Simulation summary

Crystal & Space group & Functional & Result \\
\hline
B$_{2}$RuSc & Pnma & r2SCAN & conventional cell volume 179.0 Å³; number of formula units Z 4 \\
C$_{2}$In$_{2}$Ti$_{3}$Zr$_{3}$ & P$\bar{4}$m2 & PBE & volume of the conventional unit cell 173.4 Å³; number of formula units Z 1 \\
CaGe$_{2}$O$_{6}$Zn & C2/c & r2SCAN & unit cell volume 533.6 Å³; number of atoms in the cell 40 \\
MgAu2S4 & I41/a & WC & unit-cell volume (Z = 4) 530.0 Å³ \\
GeSiTi & Fdd2 & LDA & cell volume 345.3 Å³; number of atoms in the cell 24 \\
PtSc$_{6}$Zn$_{5}$ & Cmmm & r2SCAN & unit-cell volume 438.2 Å³; number of atoms in the cell 24 \\
In$_{3}$Mg & Pm$\bar{3}$m & WC & volume of the unit cell 96.17 Å³; number of formula units Z 1 \\
Ca$_{2}$O$_{8}$Ti$_{3}$ & C2/m & HSE06 & unit-cell volume (26 atoms) 318.8 Å³ \\
Bi$_{2}$HgO$_{4}$ & C2/m & r2SCAN & unit-cell volume 476.6 Å³; number of atoms in the cell 28; volume per atom 17.02 Å³ \\
Hf$_{2}$LiN$_{3}$ & P$\bar{3}$m1 & LDA & volume of the conventional unit cell (Z = 1) 66.57 Å³ \\
silver telluride (Ag$_{2}$Te) & Cmce & r2SCAN & cell volume V (Z = 4) 286.5 Å³; volume per atom 23.88 Å³ \\
Ba$_{2}$BiCoO$_{5}$ & P1 & r2SCAN+U & cell volume V (Z = 2) 301.1 Å³ \\
Se$_{3}$SiY$_{4}$ & I4/mmm & r2SCAN & unit cell volume 388.6 Å³; number of formula units Z 2; volume per atom 24.29 Å³ \\
Mn$_{8}$NiW & P4/m & r2SCAN & cell volume (Z = 1) 142.0 Å³; volume per atom 14.20 Å³ \\
AlCaO$_{5}$Ta & C2/c & HSE06 & volume of the unit cell (32 atoms) 405.1 Å³ \\
Al$_{4}$Pt$_{3}$Rh & Im$\bar{3}$m & r2SCAN & volume of the conventional unit cell 225.9 Å³; number of formula units Z 2; volume per atom 14.12 Å³ \\